Zr2AlGe in Amm2 was studied in DFT-r2SCAN, where its unit cell volume equals 153.6 Å³ and its number of formula units Z equals 2.
TiReS2Se2 in Pm was studied in PBE+D3(BJ), where its unit cell volume equals 226.3 Å³, its number of atoms in the cell equals 12 and its volume per atom equals 18.86 Å³.
Within MACE-MPA-0 (machine-learned potential), Mg6Cd2Zn4Te3S9 in Pm is found to have a cell volume of 605.8 Å³ and a number of atoms in the cell of 24.
Within DFT-HSE06, Mn2SbVO6 in P2_1/c (remark: not the ground state) is found to have a cell volume (Z = 2) of 215.2 Å³ and a volume per atom of 10.76 Å³.
NaTiNI in R3m was studied in DFT-PBEsol, where its unit cell volume (hexagonal axes) equals 213.6 Å³, its number of formula units Z equals 3 and its volume per atom equals 17.80 Å³.
V10Mn in C2/m was studied in DFT-r2SCAN, where its volume of the unit cell (22 atoms) equals 284.4 Å³.
Within DFT-r2SCAN, AgHg2InS4 in I-42m is found to have a unit cell volume of 405.1 Å³ and a number of atoms in the cell of 16.
NbS2IBr in P-1 was studied in r2SCAN+D3(BJ)-ATM, where its conventional cell volume equals 269.2 Å³ and its number of formula units Z equals 2.
Within DFT-PBEsol, lutetium tantalate (LuTaO4) in Cmc2_1 is found to have a cell volume of 311.2 Å³ and a number of formula units Z of 4.
Within DFT-PBEsol, Sr2Cd4AlInSi2 in C2 is found to have a volume of the unit cell of 462.4 Å³ and a number of atoms in the cell of 20.
Within DFT-PBEsol, V4Mo4Cr in I4/mmm is found to have a conventional cell volume (18 atoms) of 247.6 Å³.
Within r2SCAN+rVV10, RbPd2Sb2 in C2/m is found to have a unit-cell volume of 277.1 Å³, a number of formula units Z of 2 and a volume per atom of 27.71 Å³.
Within r2SCANh, K3Ta2AsS11 in Cc is found to have a unit-cell volume (Z = 4) of 1733 Å³.
Ca3LaCr2Ti2O12 in Pm was studied in DFT-r2SCAN, where its unit cell volume equals 223.0 Å³ and its number of atoms in the cell equals 20.
Within DFT-PBE, La2Ni2In in Cmmm is found to have a unit cell volume (10 atoms) of 234.3 Å³.
TaSn2PtS8 in P2/m was studied in rev-vdW-DF2, where its volume of the conventional unit cell (Z = 1) equals 255.9 Å³.
Ta2Ti2CN in P3m1 was studied in DFT-PBEsol, where its unit cell volume (Z = 1) equals 77.57 Å³ and its volume per atom equals 12.93 Å³.
Within DFT-r2SCAN, YBiO2Te in I4mm is found to have a unit cell volume (10 atoms) of 197.1 Å³.
BaSnSO6 in F-43m was studied in DFT-r2SCAN, where its volume of the unit cell equals 437.1 Å³ and its number of formula units Z equals 4.
Within DFT-r2SCAN, Sc2ZnAl in Cmmm is found to have a unit cell volume (8 atoms) of 150.8 Å³.
δ-triphosphorus pentanitride was studied in DFT-PBE, where its unit cell volume (Z = 4) equals 251.8 Å³.
Within DFT-HSE06, Sc4AsSe3 in I4/mmm is found to have a unit cell volume (16 atoms) of 323.3 Å³.
Within DFT-PBEsol, W2RuPt in P4/mmm is found to have a volume of the unit cell of 59.04 Å³ and a number of atoms in the cell of 4.
MgLa2FeSe6 in R-3 was studied in DFT-PBEsol, where its unit cell volume (hexagonal axes) equals 674.5 Å³, its number of formula units Z equals 3 and its volume per atom equals 22.48 Å³.